First-principles data

With r2SCAN, we obtain for Ir2ZnAl [P4/mmm] a distance to the convex hull of 0.0 meV atom⁻¹, a cohesive energy of 5.51 eV/atom, a D(E_F) of 0.21 per eV per atom, a γ_bare of 2.00 mJ/(mol K²), a theoretical density of 14.73 g/cm^3 and an energy of formation including the spin-orbit interaction of -0.652 eV/atom.
With r2SCAN, we obtain for Cu₃Ni₃S₈ (copper nickel sulfide) [No. 166] a distance to the convex hull of 47 meV atom⁻¹, a cohesive energy of 3.86 eV/atom, a D(E_F) of 0.53 per eV per atom, a γ_bare of 17.4 mJ/(mol K²) and a theoretical density of 4.70 g/cm^3.
With r2SCAN+rVV10, we obtain for ordered BaCuSb₀.₅As₀.₅ [No. 187] a distance to the convex hull of 17 meV atom⁻¹, a cohesive energy of 3.95 eV/atom, a D(E_F) of 0.11 per eV per atom, a γ_bare of 0.81 mJ/(mol K²), a theoretical density of 6.19 g/cm^3 and an energy of formation including the spin-orbit interaction of -0.859 eV/atom.
With r2SCAN, we obtain for Ti₈MoSb₂ (titanium molybdenum antimonide) [No. 71] a distance to the convex hull of 77 meV atom⁻¹, a cohesive energy of 4.65 eV/atom, a D(E_F) of 0.63 per eV per atom, a γ_bare of 16.4 mJ/(mol K²), a theoretical density of 6.10 g/cm^3 and an energy of formation including the spin-orbit interaction of -0.268 eV/atom.
Calculations on intermetallic SrAu₂Zn₃ [No. 12] with r2SCAN yield a distance to the convex hull of 41 meV atom⁻¹, a cohesive energy of 2.62 eV/atom, a D(E_F) of 0.30 per eV per atom, a γ_bare of 4.26 mJ/(mol K²), a theoretical density of 9.11 g/cm^3 and an energy of formation including the spin-orbit interaction of -0.459 eV/atom.
With r2SCAN, we obtain for intermetallic Sc₆AlSn₂ [No. 189] a distance to the convex hull of 35 meV atom⁻¹, a cohesive energy of 4.35 eV/atom, a D(E_F) of 0.50 per eV per atom, a γ_bare of 10.53 mJ/(mol K²), a theoretical density of 4.19 g/cm^3 and an energy of formation including the spin-orbit interaction of -0.541 eV/atom.
Calculations on Y2Ru5SiB2 [P4/mbm] with r2SCAN yield a distance to the convex hull of 40 meV atom⁻¹, a cohesive energy of 6.24 eV/atom, a D(E_F) of 0.71 per eV per atom, a γ_bare of 16.8 mJ/(mol K²) and a theoretical density of 8.90 g/cm^3.
With r2SCAN, we obtain for Sr₂InTcO₆ (strontium indium technetium oxide) [No. 14] a distance to the convex hull of 12 meV atom⁻¹, a cohesive energy of 5.30 eV/atom, a D(E_F) of 0.08 per eV per atom, a γ_bare of 1.9 mJ/(mol K²) and a theoretical density of 6.13 g/cm^3.
With r2SCAN, we obtain for TiInBi [Fddd] a distance to the convex hull of 91 meV atom⁻¹, a cohesive energy of 3.25 eV/atom, a D(E_F) of 0.67 per eV per atom, a γ_bare of 4.74 mJ/(mol K²), a theoretical density of 8.64 g/cm^3 and an energy of formation including the spin-orbit interaction of -0.102 eV/atom.
Calculations on LaRh₆GeSb₃ [No. 187] with r2SCAN yield a distance to the convex hull of 13 meV atom⁻¹, a cohesive energy of 5.05 eV/atom, a D(E_F) of 0.55 per eV per atom, a γ_bare of 14.3 mJ/(mol K²), a theoretical density of 10.17 g/cm^3 and an energy of formation including the spin-orbit interaction of -0.674 eV/atom.
With r2SCAN, we obtain for CuHfTiS₄ (copper hafnium titanium sulfide) [No. 74] a distance to the convex hull of 7 meV atom⁻¹, a cohesive energy of 5.27 eV/atom, a D(E_F) of 0.33 per eV per atom, a γ_bare of 5.39 mJ/(mol K²), a theoretical density of 5.25 g/cm^3 and an energy of formation including the spin-orbit interaction of -1.445 eV/atom.
Calculations on ScBeB₁₄ (scandium beryllium boride) [No. 74] with r2SCAN yield a distance to the convex hull of 0.0 meV atom⁻¹, a cohesive energy of 6.14 eV/atom, a D(E_F) of 0.08 per eV per atom, a γ_bare of 3.0 mJ/(mol K²) and a theoretical density of 2.87 g/cm^3.
With r2SCAN, we obtain for SrY₂Ge₂ (strontium yttrium germanide) [No. 127] a distance to the convex hull of 223 meV atom⁻¹, a cohesive energy of 4.24 eV/atom, a D(E_F) of 0.34 per eV per atom, a γ_bare of 4.00 mJ/(mol K²) and a theoretical density of 5.18 g/cm^3.
Calculations on intermetallic LaCo₂Zn [No. 160] with r2SCAN yield a distance to the convex hull of 62 meV atom⁻¹, a cohesive energy of 3.83 eV/atom, a D(E_F) of 0.55 per eV per atom, a γ_bare of 5.20 mJ/(mol K²) and a theoretical density of 7.07 g/cm^3.
With r2SCAN, we obtain for Pd3PtAu12 [P4/mmm] a distance to the convex hull of 13 meV atom⁻¹, a cohesive energy of 3.75 eV/atom, a D(E_F) of 0.35 per eV per atom, a γ_bare of 13.3 mJ/(mol K²), a theoretical density of 17.74 g/cm^3 and an energy of formation including the spin-orbit interaction of -0.063 eV/atom.
With r2SCAN, we obtain for AgRuSbO₆ [No. 15] a distance to the convex hull of 50 meV atom⁻¹, a cohesive energy of 4.19 eV/atom, a D(E_F) of 0.03 per eV per atom, a γ_bare of 0.54 mJ/(mol K²), a theoretical density of 6.32 g/cm^3 and an energy of formation including the spin-orbit interaction of -0.988 eV/atom.